Calculated properties

formula	space group	case	method	Sommerfeld coefficient [mJ/(mol K²)]
Ge4Ru3	R-3m, no. 166	-	PBEsol+DMFT	8.785
PdSe4Te	C2/m, no. 12	-	PBEsol+DMFT	3.780
Ge4Ni	P3_121, no. 152	-	PBEsol+DMFT	3.130
Ni7W	P-6m2, no. 187	-1.5% uniaxial strain along [1-100]	PBEsol+DMFT	21.584
C3N2Ti3V2	I4/mmm, no. 139	on the lattice of Hf3V2C3N2	PBEsol+DMFT	17.58
CoPd	P-3m1, no. 164	-	PBEsol+DMFT	41.26
Cu2SeTe2Ti	Cmc2_1, no. 36	-	PBEsol+DMFT	3.522
Co2Mo	Immm, no. 71	+3% biaxial strain in the (001) plane	PBEsol+DMFT	24.387